Computed values

Q: What does r2SCAN give for monoclinic GaAl2P3 (Cc)?
A: The static permittivity εs in the screened Coulomb potential of a point charge is 10.1.